1. Li2BrI in #122, (110) slab, 10.7 Å thick film: HSE06 hybrid DFT surface ionisation energy 7.35 eV
2. Nb9O21(PO4) in I-4, (120) surface, ending in O over O, O, O and O, from the bulk band edges: r2SCAN meta-GGA surface ionisation energy 8.54 eV
3. SrMgGe in #62, (001) slab, top layer Sr, then Ge, from the bulk band edges: r2SCAN meta-GGA surface ionisation energy 2.12 eV
4. Cu2CdSiTe2Se2 in #42, (113) slab, top layer Te, then Si, from the bulk band edges: HSE06 hybrid DFT surface ionisation energy 5.17 eV
5. CuHgSI in Pna21, (010) surface, 8.3 Å film: GAM surface ionisation energy 5.27 eV
6. K2MnH6 in #225, (110) slab, 11.4 Å thick film: r2SCAN+rVV10 surface ionisation energy 6.03 eV
7. BiCu2O4 in #88, (211) slab, top layer O, then Cu, from the bulk band edges: HSE06 hybrid DFT surface ionisation energy 6.51 eV
8. BeSnSb2 in #122, (101) slab, top layer Sn, then Sb, from the bulk band edges: r2SCAN+rVV10 surface ionisation energy 4.47 eV
9. Ba2SmNbO6 in #225, (100) slab, top layer SmNbO4, then O, from the bulk band edges: r2SCAN meta-GGA (remark: 4f levels left out) surface ionisation energy 5.25 eV
10. BiTa3O9 in #11, (10-2) slab, top layer 2 O, then 2 O and O, from the bulk band edges: r2SCAN meta-GGA surface ionisation energy 7.39 eV
11. C24H18CuN2O8 in #2, (101) slab, top layer NH (out of C5O2NH4), then C (out of C3OH), H (out of OH2) and C, from the bulk band edges: r2SCAN+rVV10 surface ionisation energy 5.21 eV
12. Sr2GeS4 in #11, (10-1) slab: r2SCAN meta-GGA surface ionisation energy 4.58 eV
13. KBrO4 in Pnma, (001) surface, ending in O over O and K, from the bulk band edges: r2SCAN meta-GGA surface ionisation energy 8.29 eV
14. Mg2Sn2AsP3 in #5, (30-1) slab: r2SCAN+rVV10 surface ionisation energy 5.36 eV
15. MgSe2 in Pnnm, (101) surface: r2SCAN meta-GGA surface ionisation energy 5.66 eV
16. BiCrO3 in Pnma, (001) surface, ending in 2 O over O, from the bulk band edges: HSE06 hybrid DFT surface ionisation energy 5.14 eV